Computed values

| Formula | Space group | Functional | Result |
|---|---|---|---|
| AlCu3 | P-6m2, no. 187 | PET-OMat-S (machine-learned potential) | cell volume 50.75 Å³; number of atoms in the cell 4; volume per atom 12.69 Å³ |
| BAl3As4 | Pm | MACE-MPA-0+D3(BJ) (machine-learned potential) | conventional cell volume (Z = 1) 164.0 Å³ |
| H4FeNBr3 | P63, no. 173 | r²SCAN | cell volume V (18 atoms) 306.2 Å³ |
| Sr4AuAg3 | Pmm2, no. 25 | HSE | cell volume 257.4 Å³; number of atoms in the cell 8 |
| LaAlN2 | P21/c, no. 14 | HSE | cell volume (Z = 4) 234.4 Å³; volume per atom 14.65 Å³ |
| Sc5Sb4Se | I4/m, no. 87 | r²SCAN | unit cell volume 488.8 Å³; number of atoms in the cell 20; volume per atom 24.44 Å³ |
| InN | P63/mmc | GGA-PBEsol | unit-cell volume 103.8 Å³; number of atoms in the cell 8; volume per atom 12.97 Å³ |
| Be2Cu4SnGeS8 | C2, no. 5 | PBEsol+U | volume of the unit cell 556.9 Å³; number of formula units Z 2 |
| InGaSb2 | P3m1 | GGA-PBEsol | conventional cell volume 126.3 Å³; number of formula units Z 1 |
| LiHg2Tl | Fm-3m | r²SCAN | volume of the conventional unit cell 380.5 Å³; number of formula units Z 4; volume per atom 23.78 Å³ |
| Ni15CuSn4 | P4/mmm, no. 123 | r²SCAN | volume of the unit cell 243.8 Å³; number of atoms in the cell 20 |
| CdPt3O6 | Cmmm | GGA-PBEsol | unit-cell volume 233.6 Å³; number of formula units Z 2 |
| La2CoAlO6 | P4/mmm, no. 123 | PET-OMat-S (machine-learned potential) | unit cell volume 110.9 Å³; number of atoms in the cell 10; volume per atom 11.09 Å³ |
| Ba9Te2SeC9 | P-62m, no. 189 | GGA-PBEsol | unit cell volume (21 atoms) 567.3 Å³ |
| CsAlGeO4 | Pma2, no. 28 | r²SCAN | volume of the unit cell 486.6 Å³; number of atoms in the cell 28 |
| PtBe3 | Pm-3n, no. 223 | GGA-PBE | cell volume (8 atoms) 81.44 Å³ |
| CsAg2YCl6 | R3, no. 146 | r2SCAN+rVV10 | volume of the conventional unit cell (hexagonal axes) 829.5 Å³; number of formula units Z 3 |
| LaCo2Ge2 | I4/mmm, no. 139 | GGA-PBEsol | volume of the conventional unit cell (10 atoms) 165.4 Å³ |
| CrCo3 | Pm-3m | GGA-PBEsol | unit cell volume 40.37 Å³; number of formula units Z 1 |
| V36Rh17PdC18 | P-6m2 | r²SCAN | conventional cell volume 819.4 Å³; number of formula units Z 1 |
| Na2SnO3 | Cmcm | GGA-PBEsol | cell volume V (24 atoms) 356.2 Å³; volume per atom 14.84 Å³ |
| Ba2SrPbO | P4/mmm, no. 123 | GGA-PBE | volume of the conventional unit cell (Z = 1) 160.1 Å³; volume per atom 32.03 Å³ |
| Li3P | Fm-3m, no. 225 | SevenNet-0 (machine-learned potential) | conventional cell volume 211.1 Å³; number of atoms in the cell 16 |
| MnCoNi6 | P4/mmm, no. 123 | MEAM (force field) | unit-cell volume 89.10 Å³; number of atoms in the cell 8; volume per atom 11.14 Å³ |